Calculated properties

VPd2 (Immm), at 300 K by r2SCAN → phonon frequency below which 50% of the heat is carried 96 1/cm, phonon frequency below which 90% of the heat is carried 174 1/cm
Ca1 Ge1 Mn1 (P4/nmm, #129), at 600 K by r2SCAN → phonon frequency below which 50% of the heat is carried 76 1/cm, phonon frequency below which 90% of the heat is carried 170 1/cm
MnHfO3 (R-3), at 300 K by r²SCAN+U → phonon frequency below which 50% of the heat is carried 50 1/cm, phonon frequency below which 90% of the heat is carried 165 1/cm
Fe13Ge3 (Pm-3m), at 600 K by r2SCAN → phonon frequency below which 50% of the heat is carried 89 1/cm, phonon frequency below which 90% of the heat is carried 231 1/cm
Cu1 O5 Ti2 (C2/c, #15), at 600 K by r2SCAN → phonon frequency below which 50% of the heat is carried 86 1/cm, phonon frequency below which 90% of the heat is carried 406 1/cm
Ni3Cu (Pm-3m), at 300 K by r2SCAN → phonon frequency below which 50% of the heat is carried 160 1/cm, phonon frequency below which 90% of the heat is carried 221 1/cm
Bi1 Po2 Tl1 (R$\bar{3}$m, #166), at 300 K by r²SCAN+rVV10 → phonon frequency below which 50% of the heat is carried 28 1/cm, phonon frequency below which 90% of the heat is carried 66 1/cm
Ba2 Hf1 S5 Zn1 (Cmc2$_1$, #36), at 600 K by r²SCAN+rVV10 → phonon frequency below which 50% of the heat is carried 35 1/cm, phonon frequency below which 90% of the heat is carried 100 1/cm
La1 Ni1 Sb1 (F$\bar{4}$3m, #216), at 300 K by r2SCAN → phonon frequency below which 50% of the heat is carried 71 1/cm, phonon frequency below which 90% of the heat is carried 147 1/cm
Cs2 Ge3 O9 Sn1 (P6$_3$/m, #176), at 600 K by r2SCAN → phonon frequency below which 50% of the heat is carried 38 1/cm, phonon frequency below which 90% of the heat is carried 236 1/cm
spinel AgInCr$_4$S$_8$, at 600 K by r2SCAN → phonon frequency below which 50% of the heat is carried 37 1/cm, phonon frequency below which 90% of the heat is carried 157 1/cm
Ba3 Hf2 O9 Zr1 (P$\bar{3}$m1, #164), at 600 K by r2SCAN → phonon frequency below which 50% of the heat is carried 95 1/cm, phonon frequency below which 90% of the heat is carried 305 1/cm